Calculated properties

Q: What does r2SCAN meta-GGA give for AlCHfTa (P-6m2, No. 187)?
A: The magnetic moment is 0.0 μB per atom.

Q: What does HSE06 hybrid DFT give for CaV4O10 (Pmm2) (spins ferromagnetic)?
A: The magnetic moment is 0.1 μB per atom.

Task: estimate the r2SCAN+U result for Mg2NiO6W (P21/c, No. 14).
Answer: magnetic moment 0.0 μB per atom

Task: estimate the r2SCAN meta-GGA result for CoIn6Sn2 (P-62m, No. 189).
Answer: magnetic moment 0.0 μB per atom

Task: estimate the r2SCAN+rVV10 result for AgBa3S6U (R-3c, No. 167).
Answer: magnetic moment 0.0 μB per atom

Task: estimate the r2SCAN meta-GGA result for GeHf3N2 (P63/mmc, No. 194).
Answer: magnetic moment 0.0 μB per atom

Task: estimate the r2SCAN+rVV10 result for CuPSSi (R3m, No. 160).
Answer: magnetic moment 0.0 μB per atom

Task: estimate the r2SCAN meta-GGA result for Ni2CoGa (C2/m).
Answer: magnetic moment 0.6 μB per atom